VLa3SrO8 in Cmcm
functional: DFT-r2SCAN
band gap pressure coefficient: -41.4 meV/GPa
calculated dE_g/d ln V: 3.96 eV
calculated dE_g^dir/d ln V: 3.86 eV
bulk modulus of elasticity: 95.7 GPa

MgAg2F4 in Cmmm
functional: DFT-r2SCAN
band gap pressure coefficient: -28.2 meV/GPa
calculated dE_g/d ln V: 1.63 eV
calculated dE_g^dir/d ln V: 1.61 eV
bulk modulus of elasticity: 57.7 GPa

hexagonal perovskite rubidium magnesium hydride
functional: DFT-r2SCAN
band gap pressure coefficient: 110 meV/GPa
calculated dE_g/d ln V: -3.51 eV
calculated dE_g^dir/d ln V: -4.02 eV
bulk modulus of elasticity: 32.0 GPa

CaN4H16B2 in C2/m
functional: r²SCAN+rVV10
band gap pressure coefficient: -10.6 meV/GPa
calculated dE_g/d ln V: 0.22 eV
calculated dE_g^dir/d ln V: 0.35 eV
bulk modulus of elasticity: 20.6 GPa

TeF6 in Pnma
functional: r²SCAN+rVV10
band gap pressure coefficient: -61.6 meV/GPa
calculated dE_g/d ln V: 0.85 eV
calculated dE_g^dir/d ln V: 0.85 eV
bulk modulus of elasticity: 13.7 GPa

InLaSr2Te4 in P2/m
functional: r²SCAN+rVV10
band gap pressure coefficient: -129 meV/GPa
calculated dE_g/d ln V: 4.65 eV
calculated dE_g^dir/d ln V: 4.05 eV
bulk modulus of elasticity: 36.2 GPa

La2YCuTe5 in Cmc21
functional: r²SCAN+rVV10
band gap pressure coefficient: -29.7 meV/GPa
calculated dE_g/d ln V: 1.63 eV
calculated dE_g^dir/d ln V: 1.63 eV
bulk modulus of elasticity: 54.9 GPa

PrTlTe2 in R-3m
functional: r²SCAN+rVV10
remark: 4f levels left out
band gap pressure coefficient: -157 meV/GPa
calculated dE_g/d ln V: 5.29 eV
calculated dE_g^dir/d ln V: 3.47 eV
bulk modulus of elasticity: 33.6 GPa

IrBa3O6 in Fm-3m
functional: DFT-r2SCAN
band gap pressure coefficient: -7.7 meV/GPa
calculated dE_g/d ln V: 0.81 eV
calculated dE_g^dir/d ln V: 0.75 eV
volume dependence of the magnetic moment, ∂ln m/∂ln V: 0.11
bulk modulus of elasticity: 104 GPa

MgSe2 in Pnnm
functional: DFT-r2SCAN
band gap pressure coefficient: 11.4 meV/GPa
calculated dE_g/d ln V: -0.60 eV
calculated dE_g^dir/d ln V: 0.92 eV
bulk modulus of elasticity: 52.7 GPa

Ni5HfO10B2 in Pnma
functional: r²SCAN+U
band gap pressure coefficient: -4.4 meV/GPa
calculated dE_g/d ln V: 0.78 eV
volume dependence of the magnetic moment, ∂ln m/∂ln V: 0.04
bulk modulus of elasticity: 177 GPa

Bi2S6O21 in P-1
functional: r²SCAN+rVV10
band gap pressure coefficient: 73.6 meV/GPa
calculated dE_g/d ln V: -2.54 eV
calculated dE_g^dir/d ln V: -2.62 eV
bulk modulus of elasticity: 34.5 GPa

Tb3FeGaS7 in P63
functional: DFT-r2SCAN
remark: 4f levels left out; 4f moments left out
band gap pressure coefficient: -16.8 meV/GPa
calculated dE_g/d ln V: 1.13 eV
calculated dE_g^dir/d ln V: 0.36 eV
volume dependence of the magnetic moment, ∂ln m/∂ln V: 0.15
bulk modulus of elasticity: 67.1 GPa

monoclinic potassium tetrafluoroargentate(II)
functional: DFT-r2SCAN
band gap pressure coefficient: -4.6 meV/GPa
calculated dE_g/d ln V: 0.16 eV
calculated dE_g^dir/d ln V: 2.10 eV
volume dependence of the magnetic moment, ∂ln m/∂ln V: 0.06
bulk modulus of elasticity: 33.9 GPa

GaMgLa3Se7 in P6_3
functional: r²SCAN+rVV10
band gap pressure coefficient: -41.7 meV/GPa
calculated dE_g/d ln V: 2.16 eV
bulk modulus of elasticity: 51.8 GPa

ordered K0.8Na0.2I in R-3m
functional: r²SCAN+rVV10
band gap pressure coefficient: 191 meV/GPa
calculated dE_g/d ln V: -2.84 eV
calculated dE_g^dir/d ln V: -2.84 eV
bulk modulus of elasticity: 14.8 GPa